[r²SCAN+rVV10] Er(0001) on top of AlN(0001)A (remark: this method failed a lab check: work of separation): ideal work of separation = 3.56 J m-2
[r²SCAN+rVV10] cubic C(100) on top of ZnAs₂(100): ideal work of separation = 1.04 J m-2, shortest nearest-neighbor distance across the interface = 1.99 Å, interfacial dipole shift = 0.97 eV